Calculated properties

Within PBEsol+DMFT, a two-dimensional crystal of VPt<sub>2</sub>S<sub>4</sub>Te<sub>2</sub> (C2/m) (number of layers: 1) is found to have a linear specific heat coefficient γ of 70.749 mJ/(mol K²). Within PBEsol+DMFT, B2 rhodium aluminide (RhAl) (biaxially strained by -2% in the (111) plane) is found to have a linear specific heat coefficient γ of 1.122 mJ/(mol K²). Within PBEsol+DMFT, NbRuCo<sub>4</sub> (F-43m) (biaxially strained by +1.5% in the (111) plane) is found to have a linear specific heat coefficient γ of 76.32 mJ/(mol K²). NbCo<sub>3</sub> (I4/mmm) (pressure: 6 GPa) was studied in PBEsol+DMFT, where its linear specific heat coefficient γ equals 25.016 mJ/(mol K²). Within PBEsol+DMFT, Ca<sub>2</sub>MgNi<sub>2</sub> (Immm) is found to have a linear specific heat coefficient γ of 6.830 mJ/(mol K²). Within PBEsol+DMFT, Ca<sub>4</sub>Fe<sub>4</sub>P<sub>4</sub>C<sub>3</sub>N (I4mm) is found to have a linear specific heat coefficient γ of 89.76 mJ/(mol K²). Ru<sub>2</sub>Co<sub>3</sub>Pd<sub>2</sub> (C2/m) was studied in PBEsol+DMFT, where its linear specific heat coefficient γ equals 65.471 mJ/(mol K²). Within PBEsol+DMFT, Mn3Cu (Pmmn) is found to have a linear specific heat coefficient γ of 27.236 mJ/(mol K²). Within PBEsol+DMFT, LaCo<sub>3</sub>Al<sub>2</sub> (P6/mmm) is found to have a linear specific heat coefficient γ of 30.324 mJ/(mol K²). PdPtSn<sub>2</sub> (Pmn2<sub>1</sub>) was studied in PBEsol+DMFT, where its linear specific heat coefficient γ equals 2.696 mJ/(mol K²). Within PBEsol+DMFT, RhNi<sub>2</sub>Pt<sub>2</sub> (C2/m) is found to have a linear specific heat coefficient γ of 33.810 mJ/(mol K²). Within PBEsol+DMFT, Pt<sub>4</sub>CoAl<sub>5</sub> (P4/mmm) (sheared by +3% between the [001] and [100] axes) is found to have a linear specific heat coefficient γ of 13.43 mJ/(mol K²). The (100) surface of Ti2VSi2 (P4/mbm) (9.6 Å film) was studied in PBEsol+DMFT, where its linear specific heat coefficient γ equals 22.125 mJ/(mol K²). Within PBEsol+DMFT, TiVInC (P63mc) is found to have a linear specific heat coefficient γ of 7.384 mJ/(mol K²). Within PBEsol+DMFT, Ta<sub>5</sub>NbN<sub>6</sub> (P-6) is found to have a linear specific heat coefficient γ of 3.86 mJ/(mol K²). Mn2Al3In (Fmmm) was studied in PBEsol+DMFT, where its linear specific heat coefficient γ equals 86.34 mJ/(mol K²). The (11-20) face of V<sub>2</sub>S<sub>3</sub> (divanadium trisulfide) (R-3c) (film thickness 5.6 Å) was studied in PBEsol+DMFT, where its linear specific heat coefficient γ equals 19.335 mJ/(mol K²). Within PBEsol+DMFT, La2Co3RuGe4 (P-4m2) is found to have a linear specific heat coefficient γ of 41.35 mJ/(mol K²). Ta<sub>4</sub>CoGe (I422) was studied in PBEsol+DMFT, where its linear specific heat coefficient γ equals 15.354 mJ/(mol K²). Within PBEsol+DMFT, Hf<sub>3</sub>Ru<sub>3</sub>BP<sub>2</sub> (P-62m) is found to have a linear specific heat coefficient γ of 8.451 mJ/(mol K²). Within PBEsol+DMFT, the Ta<sub>2</sub>Nb<sub>5</sub> (110) surface (I4/mmm) (film thickness 4.6 Å) is found to have a linear specific heat coefficient γ of 25.935 mJ/(mol K²). Ti<sub>2</sub>Rh<sub>2</sub>Co<sub>2</sub>ZnAl (Imma) was studied in PBEsol+DMFT, where its linear specific heat coefficient γ equals 14.408 mJ/(mol K²). Ta<sub>2</sub>NiAl<sub>3</sub> (R-3m) was studied in PBEsol+DMFT, where its linear specific heat coefficient γ equals 6.636 mJ/(mol K²). Within PBEsol+DMFT, Ta<sub>2</sub>Mo<sub>3</sub>CrN<sub>6</sub> (C2/m) is found to have a linear specific heat coefficient γ of 15.11 mJ/(mol K²). Within PBEsol+DMFT, RuWO<sub>5</sub> (Amm2) (+1.5% biaxial (100) strain at constant perpendicular cell length) is found to have a linear specific heat coefficient γ of 5.922 mJ/(mol K²). Ti2Co3Ge (P63/mmc) was studied in PBEsol+DMFT, where its linear specific heat coefficient γ equals 15.576 mJ/(mol K²). Within PBEsol+DMFT, TiCuCoAl (F-43m) (constrained to the TiIrCoAl lattice) is found to have a linear specific heat coefficient γ of 12.444 mJ/(mol K²). Within PBEsol+DMFT, Z-phase NbCrN (sheared by +3% between the [100] and [001] axes) is found to have a linear specific heat coefficient γ of 3.258 mJ/(mol K²). Within PBEsol+DMFT, Ag<sub>2</sub>V<sub>2</sub>TiSe<sub>6</sub> (P-31m) is found to have a linear specific heat coefficient γ of 89.13 mJ/(mol K²). V<sub>2</sub>Mn<sub>2</sub>FeAl (Cmcm) (constrained to the Nb<sub>2</sub>Mn<sub>2</sub>FeAl lattice) was studied in PBEsol+DMFT, where its linear specific heat coefficient γ equals 83.10 mJ/(mol K²). MoAs (I41md) was studied in PBEsol+DMFT, where its linear specific heat coefficient γ equals 3.924 mJ/(mol K²). Within PBEsol+DMFT, CoNi<sub>2</sub>Pd (P4/mmm) (biaxially strained by +1% in the (001) plane) is found to have a linear specific heat coefficient γ of 104.88 mJ/(mol K²).